Simulation summary

Crystal  Space group  System  Functional  Remark  Result
tetragonal Rb2NaScBr6  I4/m  -  HSE06 hybrid DFT  -  calculated direct gap Eg^dir 4.66 eV; calculated E_gap with SO coupling 4.57 eV
hexagonal Zr3Ti2Ga3  P6_3/mcm  (10-10) surface, Zr termination above Ti  r2SCAN meta-GGA  -  work function 3.30 eV
delafossite YCuO2  R-3m  F at the O position (F(O))  r2SCAN with HSE06 band edges  further charges may be stable  zero-phonon energy for hole capture at a centre of charge 0 2.49 eV; structural relaxation energy after a defect of charge 0 captures a hole 0.87 eV; mean phonon energy of the q → q + 1 hole-capture transition with q = 0 40 meV; classical NMP hole-capture barrier (initial charge state 0) 0.77 eV; emission peak energy for radiative hole capture in charge state 0 1.63 eV; photoluminescence linewidth at 300 K for recombination of a valence-band hole with the defect in charge state 0 0.54 eV
rhombohedral Ca2YSbO6  R-3  -  r2SCAN meta-GGA  -  elastic constant C15 -10.1 GPa
hexagonal molybdenum mononitride (MoN)  P6_3/mmc  dilute Ti at the Mo position (Ti(Mo))  r2SCAN meta-GGA  with a chemical potential of 0.0 eV for the replaced atom  E_sol relative to the pure solute element -3.45 eV
tetragonal VFeAu  I4mm  -  r2SCAN meta-GGA  -  imaginary part of the dielectric constant due to interband transitions at 3 eV 14; imaginary part of the dielectric constant due to interband transitions at 5 eV 11
monoclinic CsAgPuSeS2  P2_1/m  -  r2SCAN+rVV10  -  Ag magnetic moment -0.04 Bohr magnetons; Pu magnetic moment 4.14 Bohr magnetons; Se magnetic moment -0.12 Bohr magnetons
rhombohedral magnesium zirconate (MgZrO3)  R-3  -  r2SCAN meta-GGA  -  density-of-states mass of conduction electrons 14 mₑ; CB effective density of states at 300 K 1.3e+21 cm^-3; gap to the next-higher conduction band 0.20 eV; effective mass of holes 3.8 mₑ; density-of-states mass md* for holes 17 mₑ; hole effective density of states (Nv) at 300 K 1.7e+21 cm^-3